{"formula": "monoclinic TiF4", "sg": "C2/c", "xc": "r2SCAN+rVV10", "c_v at 298 K [kJ/(kg K)]": 0.795}